r2SCAN meta-GGA run on trigonal PdAgSn2 intermetallic (No. 164) finished: d_NN(Pd–Sn) = 2.73 Å, d_NN(Pd–Ag) = 2.82 Å
r2SCAN meta-GGA run on orthorhombic lutetium nickel silicide (LuNiSi3) (No. 65) finished: d_NN(Ni–Si) = 2.21 Å, d_NN(Lu–Si) = 2.92 Å
r2SCAN meta-GGA run on TiNiGa (P-62m) finished: d_NN(Ni–Ga) = 2.41 Å, d_NN(Ti–Ni) = 2.59 Å
r2SCAN+rVV10 run on monoclinic Ba2(C2O4)2·7H2O (No. 15) finished: d_NN(H–O) = 0.97 Å, d_NN(C–O) = 1.25 Å, d_NN(Ba–O) = 2.79 Å
r2SCAN+rVV10 run on Tl4Ce3YS8 (R-3m) finished: d_NN(Y–S) = 2.77 Å, d_NN(Ce–S) = 2.84 Å, d_NN(Tl–S) = 3.22 Å
r2SCAN+rVV10 run on monoclinic Ba5P5I3 (No. 12) finished: nearest-neighbour spacing d(P–P) = 2.15 Å, d_NN(Ba–P) = 3.02 Å, d_NN(Ba–I) = 3.47 Å
r2SCAN+rVV10 run on tetragonal CeYO2Br2 (No. 99) finished: d_NN(Y–O) = 2.25 Å, d_NN(Ce–O) = 2.34 Å, d_NN(Ce–Br) = 3.20 Å, d_NN(Y–Br) = 3.22 Å
r2SCAN meta-GGA run on Y2NiRh4As3 (P-4m2) finished: d_NN(Rh–As) = 2.35 Å, d_NN(Ni–Rh) = 2.42 Å, d_NN(Y–Rh) = 3.13 Å